DFT results

G0W0 with the Bethe-Salpeter equation (from r2SCAN) predicts that cubic perovskite potassium tantalate has an energy of the lowest-lying direct excitonic state at the G₀W₀+BSE level of 4.36 eV.